Compound; Space group; Theory; Result
SrRh2PdGa4; R-3m; r2SCAN; "Sr 4d contribution to N(E_F) in states per eV per Sr atom 0.42; Rh 4d contribution to N(E_F) in states per eV per Rh atom 0.54; Pd 4d contribution to N(E_F) in states per eV per Pd atom 0.21; Ga 4s contribution to N(E_F) in states per eV per Ga atom 0.039; Ga 4p contribution to N(E_F) in states per eV per Ga atom 0.33"
ScMoCr4; F-43m; r2SCAN; "Sc 3d contribution to N(E_F) in states per eV per Sc atom 0.26; Mo 4d contribution to N(E_F) in states per eV per Mo atom 0.39; Cr 3d contribution to N(E_F) in states per eV per Cr atom 0.62"
MgIrPtIn; F-43m; r2SCAN; "Ir 5d contribution to N(E_F) in states per eV per Ir atom 0.74; Pt 5d contribution to N(E_F) in states per eV per Pt atom 0.48; In 5s contribution to N(E_F) in states per eV per In atom 0.035; In 5p contribution to N(E_F) in states per eV per In atom 0.30"
Hf3Al4C6; R-3m; r2SCAN; "Hf 5d contribution to N(E_F) in states per eV per Hf atom 0.12; Al 3p contribution to N(E_F) in states per eV per Al atom 0.015; C 2p contribution to N(E_F) in states per eV per C atom 0.21"